{"formula": "GaAs(110)–RuGa interface", "xc": "r²SCAN", "specific interfacial energy [J/m²]": 0.96}
{"formula": "InAlAs2(001)–Ca interface", "xc": "r²SCAN", "specific interfacial energy [J/m²]": -2.67}